Computed values

Task: estimate the r2SCAN meta-GGA result for TiCu2 (Cmcm).
Answer: S_vib(50 K) 6.0 J/(mol K), S_vib(100 K) 26.1 J/(mol K), S_vib(200 K) 64.5 J/(mol K), S_vib(298 K) 91.5 J/(mol K), S_vib(600 K) 141.9 J/(mol K) and S_vib(1000 K) 179.7 J/(mol K)

Q: What does r2SCAN meta-GGA give for CaPtIn2 (Cmcm)?
A: The S_vib(50 K) is 24.0 J/(mol K), the S_vib(100 K) is 67.2 J/(mol K), the S_vib(200 K) is 127.6 J/(mol K), the S_vib(298 K) is 165.6 J/(mol K), the S_vib(600 K) is 234.4 J/(mol K) and the S_vib(1000 K) is 284.8 J/(mol K).

Task: estimate the r2SCAN meta-GGA result for AgPtF6 (P-1).
Answer: S_vib(50 K) 30.4 J/(mol K), S_vib(100 K) 76.0 J/(mol K), S_vib(200 K) 156.8 J/(mol K), S_vib(298 K) 218.4 J/(mol K), S_vib(600 K) 344.0 J/(mol K) and S_vib(1000 K) 442.4 J/(mol K)

Task: estimate the r2SCAN+rVV10 result for Ho6MnTe2 (P-62m).
Answer: S_vib(50 K) 67.5 J/(mol K), S_vib(100 K) 176.4 J/(mol K), S_vib(200 K) 316.8 J/(mol K), S_vib(298 K) 403.2 J/(mol K), S_vib(600 K) 558.0 J/(mol K) and S_vib(1000 K) 672.3 J/(mol K)

Q: What does r2SCAN meta-GGA give for rutile-type PdF2 (P42/mnm)?
A: The S_vib(50 K) is 7.2 J/(mol K), the S_vib(100 K) is 24.3 J/(mol K), the S_vib(200 K) is 56.7 J/(mol K), the S_vib(298 K) is 81.6 J/(mol K), the S_vib(600 K) is 130.5 J/(mol K) and the S_vib(1000 K) is 167.7 J/(mol K).

Q: What does r2SCAN+U give for RbFe2F6 (Pnma)?
A: The S_vib(50 K) is 30.6 J/(mol K), the S_vib(100 K) is 85.5 J/(mol K), the S_vib(200 K) is 181.8 J/(mol K), the S_vib(298 K) is 254.7 J/(mol K), the S_vib(600 K) is 399.6 J/(mol K) and the S_vib(1000 K) is 511.2 J/(mol K).

Q: What does r2SCAN+U give for Ni2ZrSnO6 (R3)?
A: The S_vib(50 K) is 7 J/(mol K), the S_vib(100 K) is 37 J/(mol K), the S_vib(200 K) is 113 J/(mol K), the S_vib(298 K) is 182 J/(mol K), the S_vib(600 K) is 333 J/(mol K) and the S_vib(1000 K) is 455 J/(mol K).

Task: estimate the r2SCAN meta-GGA result for Ir3Si (I4/mcm).
Answer: S_vib(50 K) 11.6 J/(mol K), S_vib(100 K) 40.8 J/(mol K), S_vib(200 K) 91.6 J/(mol K), S_vib(298 K) 127.2 J/(mol K), S_vib(600 K) 194.0 J/(mol K) and S_vib(1000 K) 244.0 J/(mol K)

Q: What does r2SCAN+rVV10 give for ordered Sr0.25Ca0.75Se (P4/mmm)?
A: The S_vib(50 K) is 7.0 J/(mol K), the S_vib(100 K) is 25.0 J/(mol K), the S_vib(200 K) is 53.6 J/(mol K), the S_vib(298 K) is 72.2 J/(mol K), the S_vib(600 K) is 106.2 J/(mol K) and the S_vib(1000 K) is 131.6 J/(mol K).

Task: estimate the r2SCAN meta-GGA result for ordered Hg0.2Cd0.8O (C2/m).
Answer: S_vib(50 K) 6.4 J/(mol K), S_vib(100 K) 19.8 J/(mol K), S_vib(200 K) 43.2 J/(mol K), S_vib(298 K) 60.2 J/(mol K), S_vib(600 K) 93.2 J/(mol K) and S_vib(1000 K) 118.2 J/(mol K)

In the lab, Ni2B (I4/mcm) shows a standard entropy of 66.3 J/(mol K) (tetragonal, 298 K).
Q: What does r2SCAN meta-GGA give for Ni2B (I4/mcm)?
A: The S_vib(50 K) is 2.1 J/(mol K), the S_vib(100 K) is 12.6 J/(mol K), the S_vib(200 K) is 39.0 J/(mol K), the S_vib(298 K) is 61.5 J/(mol K), the S_vib(600 K) is 108.3 J/(mol K) and the S_vib(1000 K) is 145.5 J/(mol K).

Q: What does r2SCAN+rVV10 give for Ba2CuAsO (P21/m)?
A: The S_vib(50 K) is 26.5 J/(mol K), the S_vib(100 K) is 75.0 J/(mol K), the S_vib(200 K) is 145.5 J/(mol K), the S_vib(298 K) is 191.5 J/(mol K), the S_vib(600 K) is 276.0 J/(mol K) and the S_vib(1000 K) is 339.5 J/(mol K).

Q: What does r2SCAN meta-GGA give for BeGeAsP (Cc)?
A: The S_vib(50 K) is 6.0 J/(mol K), the S_vib(100 K) is 23.6 J/(mol K), the S_vib(200 K) is 60.0 J/(mol K), the S_vib(298 K) is 90.0 J/(mol K), the S_vib(600 K) is 152.4 J/(mol K) and the S_vib(1000 K) is 202.0 J/(mol K).

Q: What does r2SCAN meta-GGA give for Sm3WO6(BO3) (P6_3)?
A: The S_vib(50 K) is 21 J/(mol K), the S_vib(100 K) is 74 J/(mol K), the S_vib(200 K) is 182 J/(mol K), the S_vib(298 K) is 274 J/(mol K), the S_vib(600 K) is 475 J/(mol K) and the S_vib(1000 K) is 641 J/(mol K).

Q: What does r2SCAN meta-GGA give for BaTiGe2O7 (C2)?
A: The S_vib(50 K) is 15 J/(mol K), the S_vib(100 K) is 55 J/(mol K), the S_vib(200 K) is 142 J/(mol K), the S_vib(298 K) is 217 J/(mol K), the S_vib(600 K) is 378 J/(mol K) and the S_vib(1000 K) is 510 J/(mol K).

Task: estimate the r2SCAN meta-GGA result for Ba2SrSi6O12N2 (P-3).
Answer: S_vib(50 K) 32 J/(mol K), S_vib(100 K) 110 J/(mol K), S_vib(200 K) 267 J/(mol K), S_vib(298 K) 398 J/(mol K), S_vib(600 K) 706 J/(mol K) and S_vib(1000 K) 973 J/(mol K)

Q: What does r2SCAN+rVV10 give for C18H14CuN8 (P-1)?
A: The S_vib(50 K) is 74 J/(mol K), the S_vib(100 K) is 184 J/(mol K), the S_vib(200 K) is 365 J/(mol K), the S_vib(298 K) is 517 J/(mol K), the S_vib(600 K) is 894 J/(mol K) and the S_vib(1000 K) is 1275 J/(mol K).

Q: What does r2SCAN meta-GGA give for AgGeTeO6 (C2/c)?
A: The S_vib(50 K) is 10.8 J/(mol K), the S_vib(100 K) is 40.5 J/(mol K), the S_vib(200 K) is 104.4 J/(mol K), the S_vib(298 K) is 162.0 J/(mol K), the S_vib(600 K) is 292.5 J/(mol K) and the S_vib(1000 K) is 401.4 J/(mol K).

Q: What does r2SCAN meta-GGA give for YNi3 (R-3m)?
A: The S_vib(50 K) is 9.2 J/(mol K), the S_vib(100 K) is 38.4 J/(mol K), the S_vib(200 K) is 90.8 J/(mol K), the S_vib(298 K) is 127.2 J/(mol K), the S_vib(600 K) is 194.4 J/(mol K) and the S_vib(1000 K) is 244.8 J/(mol K).

Task: estimate the r2SCAN meta-GGA result for Sc2CO (R-3m).
Answer: S_vib(50 K) 1.2 J/(mol K), S_vib(100 K) 9.6 J/(mol K), S_vib(200 K) 39.2 J/(mol K), S_vib(298 K) 66.8 J/(mol K), S_vib(600 K) 127.6 J/(mol K) and S_vib(1000 K) 176.4 J/(mol K)

Q: What does r2SCAN+U give for CrGeSbO6 (P42nm)?
A: The S_vib(50 K) is 3.6 J/(mol K), the S_vib(100 K) is 20.7 J/(mol K), the S_vib(200 K) is 74.7 J/(mol K), the S_vib(298 K) is 128.7 J/(mol K), the S_vib(600 K) is 256.5 J/(mol K) and the S_vib(1000 K) is 363.6 J/(mol K).

As measured, BeAlSiO4(OH) (P21/c) has a standard entropy of 89.09 J/(mol K) (euclase, 298.15 K).
Task: estimate the r2SCAN meta-GGA result for BeAlSiO4(OH) (P21/c).
Answer: S_vib(50 K) 0.9 J/(mol K), S_vib(100 K) 10.8 J/(mol K), S_vib(200 K) 46.8 J/(mol K), S_vib(298 K) 88.2 J/(mol K), S_vib(600 K) 197.1 J/(mol K) and S_vib(1000 K) 297.0 J/(mol K)

Q: What does r2SCAN meta-GGA give for Sr2GdSbO6 (P2_1/c)?
A: The S_vib(50 K) is 18 J/(mol K), the S_vib(100 K) is 67 J/(mol K), the S_vib(200 K) is 161 J/(mol K), the S_vib(298 K) is 235 J/(mol K), the S_vib(600 K) is 390 J/(mol K) and the S_vib(1000 K) is 513 J/(mol K).

Task: estimate the r2SCAN meta-GGA result for AgRhS2 (P2_1/m).
Answer: S_vib(50 K) 18.8 J/(mol K), S_vib(100 K) 42.8 J/(mol K), S_vib(200 K) 86.4 J/(mol K), S_vib(298 K) 120.0 J/(mol K), S_vib(600 K) 185.2 J/(mol K) and S_vib(1000 K) 235.2 J/(mol K)

Q: What does r2SCAN meta-GGA give for GaO (P4_12_12)?
A: The S_vib(50 K) is 3.6 J/(mol K), the S_vib(100 K) is 12.4 J/(mol K), the S_vib(200 K) is 29.6 J/(mol K), the S_vib(298 K) is 43.8 J/(mol K), the S_vib(600 K) is 74.0 J/(mol K) and the S_vib(1000 K) is 98.2 J/(mol K).

Q: What does r2SCAN meta-GGA give for Nb2O3 (C2/c)?
A: The S_vib(50 K) is 2.5 J/(mol K), the S_vib(100 K) is 14.0 J/(mol K), the S_vib(200 K) is 48.5 J/(mol K), the S_vib(298 K) is 82.0 J/(mol K), the S_vib(600 K) is 157.0 J/(mol K) and the S_vib(1000 K) is 217.5 J/(mol K).

Task: estimate the r2SCAN meta-GGA result for Cu2InAlS4 (I-42m).
Answer: S_vib(50 K) 28.8 J/(mol K), S_vib(100 K) 80.8 J/(mol K), S_vib(200 K) 171.2 J/(mol K), S_vib(298 K) 238.4 J/(mol K), S_vib(600 K) 369.6 J/(mol K) and S_vib(1000 K) 469.6 J/(mol K)

Measurements on CuInSe2 (I-42d) find a standard entropy of 163 J/(mol K) (298 K, EMF).
Q: What does r2SCAN+rVV10 give for CuAu-type CuInSe2?
A: The S_vib(50 K) is 27.2 J/(mol K), the S_vib(100 K) is 65.2 J/(mol K), the S_vib(200 K) is 122.0 J/(mol K), the S_vib(298 K) is 159.2 J/(mol K), the S_vib(600 K) is 227.6 J/(mol K) and the S_vib(1000 K) is 278.0 J/(mol K).

Q: What does r2SCAN+U give for SrMnIrO6 (P312)?
A: The S_vib(50 K) is 14.4 J/(mol K), the S_vib(100 K) is 45.9 J/(mol K), the S_vib(200 K) is 112.5 J/(mol K), the S_vib(298 K) is 171.9 J/(mol K), the S_vib(600 K) is 305.1 J/(mol K) and the S_vib(1000 K) is 414.0 J/(mol K).

Q: What does r2SCAN meta-GGA give for KCuHfS3 (Cmcm)?
A: The S_vib(50 K) is 22.8 J/(mol K), the S_vib(100 K) is 67.8 J/(mol K), the S_vib(200 K) is 143.4 J/(mol K), the S_vib(298 K) is 196.8 J/(mol K), the S_vib(600 K) is 297.0 J/(mol K) and the S_vib(1000 K) is 372.0 J/(mol K).

Q: What does r2SCAN meta-GGA give for Mn2Co21B6 (Fm-3m)?
A: The S_vib(50 K) is 32 J/(mol K), the S_vib(100 K) is 165 J/(mol K), the S_vib(200 K) is 461 J/(mol K), the S_vib(298 K) is 693 J/(mol K), the S_vib(600 K) is 1157 J/(mol K) and the S_vib(1000 K) is 1517 J/(mol K).

Q: What does r2SCAN meta-GGA give for La3Sb5O12 (I-43m)?
A: The S_vib(50 K) is 52 J/(mol K), the S_vib(100 K) is 158 J/(mol K), the S_vib(200 K) is 354 J/(mol K), the S_vib(298 K) is 506 J/(mol K), the S_vib(600 K) is 818 J/(mol K) and the S_vib(1000 K) is 1064 J/(mol K).